{"compound": "CuGaAl2PN5", "space_group": "P1", "method": "DFT (r2SCAN)", "volume of the unit cell [Å³]": 102.8, "number of formula units Z": 1, "volume per atom [Å³]": 10.28}
{"compound": "TiBC", "space_group": "P63/mmc", "method": "DFT (r2SCAN)", "volume of the unit cell [Å³]": 48.68, "number of formula units Z": 2}
{"compound": "SnZn3Se2Te2", "space_group": "Pm", "method": "rev-vdW-DF2", "volume of the unit cell (8 atoms) [Å³]": 192.6, "volume per atom [Å³]": 24.07}
{"compound": "Rb2CuCl4", "space_group": "Cmce", "method": "vdW-DF2", "volume of the unit cell (28 atoms) [Å³]": 852.0}
{"compound": "Hg2ClI", "space_group": "I4mm", "method": "DFT (LDA)", "volume of the unit cell [Å³]": 232.8, "number of atoms in the cell": 8, "volume per atom [Å³]": 29.10}
{"compound": "Cu4Ge2SeS5", "space_group": "P1", "method": "hybrid DFT (HSE06)", "volume of the unit cell (12 atoms) [Å³]": 229.6}
{"compound": "alpha-B6O", "method": "DFT-PBEsol", "volume of the unit cell (hexagonal axes, Z = 6) [Å³]": 306.3}
{"compound": "InS", "space_group": "R3m", "method": "PBE+D4", "volume of the unit cell (hexagonal axes) [Å³]": 312.9, "number of formula units Z": 6}
{"compound": "ZnPb3S4", "space_group": "R-3m", "method": "PET-OMAD-S (machine-learned potential)", "volume of the unit cell (hexagonal axes) [Å³]": 549.1, "number of formula units Z": 3}
{"compound": "AlBAs2", "space_group": "Cm", "method": "DFT-PBEsol", "volume of the unit cell (Z = 6) [Å³]": 450.7, "volume per atom [Å³]": 18.78}
{"compound": "MnFe2Ni9", "space_group": "Cmmm", "method": "PET-OMat-S (machine-learned potential)", "volume of the unit cell [Å³]": 266.6, "number of formula units Z": 2, "volume per atom [Å³]": 11.11}
{"compound": "Sc2AlGa", "space_group": "Fm-3m", "method": "PET-OMat-S (machine-learned potential)", "volume of the unit cell [Å³]": 306.4, "number of formula units Z": 4}
{"compound": "Sr2VTcO6", "space_group": "Cmmm", "method": "r2SCAN+U", "volume of the unit cell [Å³]": 476.0, "number of formula units Z": 4}
{"compound": "In3N2As", "space_group": "P3m1", "method": "DFT-PBEsol", "volume of the unit cell (Z = 1) [Å³]": 114.1, "volume per atom [Å³]": 19.01}
{"compound": "ZrPt2Cu", "space_group": "I4/mmm", "method": "hybrid DFT (HSE06)", "volume of the unit cell [Å³]": 125.0, "number of formula units Z": 2}
{"compound": "Ta4Hf3VC6", "space_group": "P1", "method": "DFT-PBEsol", "volume of the unit cell [Å³]": 175.3, "number of formula units Z": 1, "volume per atom [Å³]": 12.52}
{"compound": "SiGe2N4", "space_group": "P21/m", "method": "PET-OMat-S (machine-learned potential)", "volume of the unit cell [Å³]": 167.7, "number of atoms in the cell": 14}
{"compound": "Zn3S2Se", "space_group": "C222", "method": "DFT-PBE", "volume of the unit cell (Z = 2) [Å³]": 230.0}
{"compound": "L21 GdPd2In", "method": "BEEF-vdW", "volume of the unit cell (Z = 4) [Å³]": 329.4, "volume per atom [Å³]": 20.59}
{"compound": "CsGaOSe", "space_group": "Pmm2", "method": "DFT (LDA)", "volume of the unit cell (Z = 1) [Å³]": 97.78, "volume per atom [Å³]": 24.45}
{"compound": "Mg2Ti3O8", "space_group": "R-3m", "method": "hybrid DFT (HSE06)", "volume of the unit cell (hexagonal axes) [Å³]": 452.0, "number of formula units Z": 3}
{"compound": "TaVN2", "space_group": "Pmm2", "method": "r2SCAN+SOC", "volume of the unit cell (Z = 1) [Å³]": 38.85}
{"compound": "ArSe2", "space_group": "C2/c", "method": "r2SCAN+rVV10", "volume of the unit cell [Å³]": 1611, "number of atoms in the cell": 48}
{"compound": "half-Heusler LiMgBi", "method": "PBEsol+D3", "volume of the unit cell (12 atoms) [Å³]": 299.5}
{"compound": "AlS", "space_group": "Pnnm", "method": "DFT (r2SCAN)", "volume of the unit cell (8 atoms) [Å³]": 185.7}
{"compound": "Ti4Cu2AlPt3", "space_group": "Amm2", "method": "DFT-PBEsol", "volume of the unit cell (20 atoms) [Å³]": 288.0, "volume per atom [Å³]": 14.40}
{"compound": "CaZr4O4", "space_group": "P2/m", "method": "DFT (r2SCAN)", "volume of the unit cell [Å³]": 148.8, "number of formula units Z": 1}
{"compound": "Ba2SiSe2S3", "space_group": "Cm", "method": "DFT-PBEsol", "volume of the unit cell [Å³]": 438.3, "number of formula units Z": 2, "volume per atom [Å³]": 27.40}
{"compound": "A-type Y2O3", "space_group": "P-3m1", "method": "LDA+U", "volume of the unit cell [Å³]": 64.52, "number of formula units Z": 1, "volume per atom [Å³]": 12.90}
{"compound": "ZnS", "space_group": "P63mc", "method": "DFT-PBEsol", "volume of the unit cell [Å³]": 614.3, "number of atoms in the cell": 32}
{"compound": "Tl2SrP4O12", "space_group": "I-4", "method": "DFT (r2SCAN)", "volume of the unit cell [Å³]": 590.5, "number of atoms in the cell": 38}
{"compound": "CdGa2O4 spinel", "method": "MS1", "volume of the unit cell [Å³]": 655.4, "number of atoms in the cell": 56, "volume per atom [Å³]": 11.70}